Computed values

## tetragonal Na2TlGaPo4 in I-4
HSE06+D3 results
total magnetic moment per atom: 0.00 μ_B/atom

## Fe5GaIn2 in P4/mmm, at 10 GPa
PBEsol results
total magnetic moment per atom: 1.22 μ_B/atom

## Ta2Ga in I4/mcm
r2SCAN results
total magnetic moment per atom: 0.00 μ_B/atom

## FeNi2Ag in R-3m
PBEsol results
total magnetic moment per atom: 0.96 μ_B/atom

## Ti3Fe2Ni in P4/mmm
r2SCAN results
total magnetic moment per atom: 0.16 μ_B/atom

## PtPd<sub>2</sub>Y<sub>8</sub> in C2/m
r2SCAN results
total magnetic moment per atom: 0.06 μ_B/atom

## NpScBr<sub>6</sub> in C2/m
r2SCAN+rVV10 results
total magnetic moment per atom: 0.50 μ_B/atom

## VBaO<sub>3</sub> in P2<sub>1</sub>/m, on the lattice of SrVO3
r2SCAN results
total magnetic moment per atom: 0.20 μ_B/atom

## ZnCdMg<sub>2</sub>S<sub>4</sub> in I-42m
r2SCAN results
total magnetic moment per atom: 0.00 μ_B/atom

## hollandite-type Mn<sub>4</sub>AgO<sub>8</sub>
r2SCAN results
total magnetic moment per atom: 0.00 μ_B/atom

## NiCoFe<sub>14</sub> in I4/mmm
PBEsol+SOC results
total magnetic moment per atom: 2.21 μ_B/atom

## X1-gadolinium oxyorthosilicate
r2SCAN results
remark: the magnetic order is undecided
total magnetic moment per atom: 0.00 μ_B/atom

## BaNi2Fe2N4 in C2/c
r2SCAN results
total magnetic moment per atom: 0.00 μ_B/atom

## manganese hexafluorotitanate in Fm-3m, -0.5% biaxial strain in the (111) plane
r2SCAN results
total magnetic moment per atom: 0.62 μ_B/atom

## Zr<sub>2</sub>Sc<sub>2</sub>YN<sub>5</sub> in C2/m
r2SCAN results
total magnetic moment per atom: 0.00 μ_B/atom

## NiY<sub>2</sub>Si<sub>3</sub> in Pmmn
r2SCAN results
total magnetic moment per atom: 0.00 μ_B/atom